Simulation summary

When rock-salt CsCl (space group Fm-3m) is calculated with PET-OMAD-S (machine-learned potential), the volume of the unit cell (Z = 4) is 326.9 Å³.

When KNaNi2Rh2AlSi3 (space group P4mm) is calculated with r2SCAN+rVV10, the volume of the unit cell is 179.8 Å³ and the number of atoms in the cell is 10.

We ran PET-OMAD-S (machine-learned potential) on Ga4AlP2As3 (space group Cm) and found that its volume of the unit cell is 433.4 Å³ and its number of formula units Z is 2.

When Ba2RuTaO6 (space group P4/mmm) is calculated with DFT-PBE, the volume of the unit cell is 136.4 Å³ and the number of formula units Z is 1.

When Hf2Nb(SH)S5 (space group Cm) is calculated with r2SCAN+D4, the volume of the unit cell is 406.6 Å³ and the number of formula units Z is 2.

When Tl3PrPm2Te6 (space group C2/m) is calculated with r2SCAN+rVV10, the volume of the unit cell (24 atoms) is 857.8 Å³.

When V4InGaC2 (space group P-6m2) is calculated with HSE03, the volume of the unit cell (8 atoms) is 98.65 Å³ and the volume per atom is 12.33 Å³.

When TaNbInC (space group P-6m2) is calculated with AM05, the volume of the unit cell (Z = 2) is 122.9 Å³.

When Li2CN2 (lithium cyanamide) (space group I4/mmm) is calculated with DFT-PBEsol, the volume of the unit cell (Z = 2) is 116.5 Å³.

When γ-germanium nitride (space group Fd-3m) is calculated with mBEEF, the volume of the unit cell is 550.6 Å³ and the number of atoms in the cell is 56.

We ran DFT-PBE on MnFeB2 (space group Pmc21) and found that its volume of the unit cell is 65.28 Å³, its number of atoms in the cell is 8 and its volume per atom is 8.160 Å³.

When VW2Se2S4 (space group P3m1) is calculated with r2SCAN+rVV10, the volume of the unit cell (Z = 1) is 174.2 Å³.

When C4H4As8 (space group P21/c) is calculated with PET-OMAD-S+D3(BJ) (machine-learned potential), the volume of the unit cell is 519.9 Å³ and the number of formula units Z is 2.

When In2AsSb (space group P-4m2) is calculated with DFT-PBEsol, the volume of the unit cell is 98.32 Å³ and the number of formula units Z is 1.

We ran DFT (r2SCAN) on Pt2ZnIn2 (space group P-3m1) and found that its volume of the unit cell is 92.85 Å³ and its number of formula units Z is 1.

When CaLaRuNi (space group Amm2) is calculated with DFT-PBEsol, the volume of the unit cell is 178.4 Å³, the number of atoms in the cell is 8 and the volume per atom is 22.30 Å³.